First-principles data

DFT (r2SCAN) gives UTiO<sub>5</sub> in C2/c, #15 a 6d-projected electron count per U site in the occupied bands of 1.6, a centre of gravity of the occupied U 6d states with respect to the top of the valence band of -3.35 eV, a 5f-projected electron count per U site in the occupied bands of 2.4, a centre of gravity of the occupied U 5f states with respect to the top of the valence band of -2.06 eV, a 3d-projected electron count per Ti site in the occupied bands of 1.9 and a centre of gravity of the occupied Ti 3d states with respect to the top of the valence band of -3.11 eV.
DFT (r2SCAN) gives MgRhZn2 in I4/mmm a 4d-projected electron count per Rh site in the occupied bands of 8.9, a centre of gravity of the occupied Rh 4d states with respect to the Fermi energy of -2.25 eV, a 3d-projected electron count per Zn site in the occupied bands of 10 and a centre of gravity of the occupied Zn 3d states with respect to the Fermi energy of -7.39 eV.
r2SCAN+rVV10 gives TlLa5Se8 in I-4 a 6s-projected electron count per Tl site in the occupied bands of 1.9, a centre of gravity of the occupied Tl 6s states with respect to the top of the valence band of -4.00 eV, a 6p-projected electron count per Tl site in the occupied bands of 1.1, a 5d-projected electron count per La site in the occupied bands of 1.8, a 4f-projected electron count per La site in the occupied bands of 0.2 and a centre of gravity of the occupied La 4f states with respect to the top of the valence band of -1.62 eV.
r2SCAN+rVV10 gives Tl3Ca2PaSe6 in C2/m a 4p-projected electron count per Se site in the occupied bands of 4.7 and a centre of gravity of the occupied Se 4p states with respect to the top of the valence band of -1.93 eV.
DFT (r2SCAN) predicts that CaVAsO<sub>6</sub> in P-31c, #163 has a 3d-projected electron count per V site in the occupied bands of 2.8, a centre of gravity of the occupied V 3d states with respect to the top of the valence band of -3.15 eV, a 4s-projected electron count per As site in the occupied bands of 0.6, a centre of gravity of the occupied As 4s states with respect to the top of the valence band of -8.52 eV, a 4p-projected electron count per As site in the occupied bands of 1.1 and a centre of gravity of the occupied As 4p states with respect to the top of the valence band of -5.02 eV.
DFT (r2SCAN) predicts that NbV2Sn in Ama2 has a 4d-projected electron count per Nb site in the occupied bands of 4.5, a centre of gravity of the occupied Nb 4d states with respect to the Fermi energy of -1.93 eV, a 3d-projected electron count per V site in the occupied bands of 3.9, a centre of gravity of the occupied V 3d states with respect to the Fermi energy of -1.46 eV, a 5s-projected electron count per Sn site in the occupied bands of 1.3 and a centre of gravity of the occupied Sn 5s states with respect to the Fermi energy of -8.50 eV.
r2SCAN+rVV10 gives C<sub>14</sub>H<sub>13</sub>N<sub>3</sub>O<sub>8</sub> in P-1, #2 a 2p-projected electron count per C site in the occupied bands of 2.6, a centre of gravity of the occupied C 2p states with respect to the top of the valence band of -5.63 eV, a 1s-projected electron count per H site in the occupied bands of 0.5, a centre of gravity of the occupied H 1s states with respect to the top of the valence band of -7.31 eV, a 2p-projected electron count per O site in the occupied bands of 4.6 and a centre of gravity of the occupied O 2p states with respect to the top of the valence band of -4.84 eV.
r2SCAN+rVV10 predicts that La<sub>3</sub>SbAsO in P2<sub>1</sub>/m, #11 has a 5d-projected electron count per La site in the occupied bands of 1.8, a centre of gravity of the occupied La 5d states with respect to the Fermi energy of -2.98 eV, a 4f-projected electron count per La site in the occupied bands of 0.2, a centre of gravity of the occupied La 4f states with respect to the Fermi energy of -2.81 eV, a 5s-projected electron count per Sb site in the occupied bands of 1.5 and a centre of gravity of the occupied Sb 5s states with respect to the Fermi energy of -9.09 eV.
DFT (r2SCAN) gives PdAg<sub>4</sub>Au<sub>2</sub> in Cmmm, #65 a 4d-projected electron count per Pd site in the occupied bands of 9.5, a centre of gravity of the occupied Pd 4d states with respect to the Fermi energy of -2.03 eV, a 4d-projected electron count per Ag site in the occupied bands of 9.9, a centre of gravity of the occupied Ag 4d states with respect to the Fermi energy of -4.56 eV, a 5d-projected electron count per Au site in the occupied bands of 9.8 and a centre of gravity of the occupied Au 5d states with respect to the Fermi energy of -4.06 eV.
DFT (r2SCAN) gives La<sub>3</sub>Co<sub>2</sub>Ge<sub>2</sub> in Immm, #71 a 5d-projected electron count per La site in the occupied bands of 2.2, a centre of gravity of the occupied La 5d states with respect to the Fermi energy of -1.93 eV, a 4f-projected electron count per La site in the occupied bands of 0.2, a centre of gravity of the occupied La 4f states with respect to the Fermi energy of -1.38 eV, a 3d-projected electron count per Co site in the occupied bands of 7.8 and a centre of gravity of the occupied Co 3d states with respect to the Fermi energy of -2.04 eV.
DFT (r2SCAN) gives MgAg<sub>3</sub>Sn<sub>2</sub> in Cmcm, #63 a 4d-projected electron count per Ag site in the occupied bands of 9.8, a centre of gravity of the occupied Ag 4d states with respect to the Fermi energy of -5.27 eV, a 5s-projected electron count per Sn site in the occupied bands of 1.7, a centre of gravity of the occupied Sn 5s states with respect to the Fermi energy of -7.18 eV, a 5p-projected electron count per Sn site in the occupied bands of 3.0 and a centre of gravity of the occupied Sn 5p states with respect to the Fermi energy of -3.13 eV.
r2SCAN+U predicts that CoIn<sub>2</sub>SnO<sub>6</sub> in R3, #146 has a 5s-projected electron count per Sn site in the occupied bands of 0.7, a centre of gravity of the occupied Sn 5s states with respect to the top of the valence band of -6.78 eV, a 5p-projected electron count per Sn site in the occupied bands of 0.9, a centre of gravity of the occupied Sn 5p states with respect to the top of the valence band of -4.21 eV, a 2p-projected electron count per O site in the occupied bands of 5.0 and a centre of gravity of the occupied O 2p states with respect to the top of the valence band of -2.80 eV.